First-principles data

- Gd3Ni6Si2 in Im-3m: r2SCAN meta-GGA quadrupole coupling size (Ni) 6.92 MHz, highest NQR line (Ni) 3.49 MHz, field gradient Vzz (Si) -1.32 ×10²¹ V/m², field gradient's asymmetry (Si) 0.00
- Ti3ZrN3 in Cm, spin-orbit: if heavy: r²SCAN with the coupling to phonons Sommerfeld coefficient γ in r2SCAN, with any correction for spin-orbit coupling 10.85 mJ/(mol K²)
- CuLaTe2 in P21/c: r²SCAN+rVV10 nearest neighbours (Cu–Te) 2.63 Å, nearest neighbours (La–Te) 3.17 Å
- Sn3In2Ba2 in C2/m: r2SCAN meta-GGA field gradient Vzz (Ba) 3.56 ×10²¹ V/m², field gradient's asymmetry (Ba) 0.81, quadrupole coupling size (Ba) 20.3 MHz, highest NQR line (Ba) 11.2 MHz, field gradient Vzz (In) -6.59 ×10²¹ V/m², field gradient's asymmetry (In) 0.38
- Au2AgBa8P in P2/m: r2SCAN meta-GGA field gradient Vzz (Ag) 5.07 ×10²¹ V/m², field gradient Vzz (P) -0.24 ×10²¹ V/m²
- Ga3UI7 in Cm: r²SCAN+U volume 43.8 Å³ per atom
- amorphous Si2N2O, Pt on Si's site: HSE06 hybrid DFT (remark: this method failed its lab check in oxides; a learned potential made the glass; the carrier often lies away from the defect) standard deviation over sites of the transition level above valence band (+1/0) 0.38 eV
- GaFe3C in R-3m: r²SCAN + SOC orbital moments (spins along c, Fe) 0.055 μB, orbital moments (spins along a, Fe) 0.053 μB